Computed values

We ran r2SCAN on Na<sub>3</sub>POS<sub>3</sub> (sodium trithiophosphate) (Cmc2<sub>1</sub>, #36) and found that its P 3p electron count per atom (filled states) is 1.7, its centre of gravity of the occupied P 3p states with respect to the top of the valence band is -5.12 eV, its O 2p electron count per atom (filled states) is 5.1, its centre of gravity of the occupied O 2p states with respect to the top of the valence band is -3.49 eV, its S 3p electron count per atom (filled states) is 4.8 and its centre of gravity of the occupied S 3p states with respect to the top of the valence band is -1.53 eV.

We ran r2SCAN+rVV10 with HSE06 band edges on the MoSeS/WTeS vdW heterojunction (remark: this method failed a lab check: barrier for holes) and found that its valence band lineup (WTeS measured from MoSeS) is 0.253 eV.